At the r2SCAN+rVV10 level, PbCu2SiSe2Te2 in C2 shows a formation energy of -0.23 eV per atom.
At the r²SCAN level, intermetallic CaY$_3$Pt$_8$ in #156 shows a formation energy of -1.08 eV per atom.
According to r²SCAN, pyrite-type PbO$_2$ has a formation energy of -0.93 eV per atom. Measurements on PbO2 (β, tetragonal, P42/mnm) find a formation enthalpy of -276.6 kJ/mol, or -0.9556 eV/atom (298 K).
At the TM level, intermetallic AgAu$_2$InBi$_2$ in #115 shows a formation energy of 0.03 eV per atom.
At the r2SCAN+U level, Lu$_2$NiO$_4$ (lutetium nickel oxide) in #2 shows a formation energy of -3.06 eV per atom.
At the r²SCAN level, YSc$_2$In$_3$N$_6$ (yttrium scandium indium nitride) in #156 shows a formation energy of -0.99 eV per atom.
At the r2SCAN+D3(BJ)+SOC level, Sb2SeTe2 in P21/m (remark: doubtful: it includes the strain energy of another functional's geometry) shows a formation energy of -0.15 eV per atom.
At the r²SCAN level, intermetallic ScZr$_2$Ga$_6$ in #191 shows a formation energy of -0.57 eV per atom.
At the r²SCAN level, intermetallic CrRh$_2$Ir in #123 shows a formation energy of -0.18 eV per atom.
According to HSE06, Ca$_2$Mg$_2$PAsI$_2$ in #10 has a formation energy of -1.23 eV per atom.
At the PBEsol level, intermetallic Ti$_4$MoGa in #124 shows a formation energy of -0.07 eV per atom.
At the r²SCAN level, Cu$_2$CdSiS$_4$ in #121 shows a formation energy of -0.64 eV per atom.